the francium potassium chromium oxide FrK₂CrO₄ [I4̄2m] was studied in HSE06 hybrid DFT, where its net magnetic moment equals 1.00 μB per formula unit.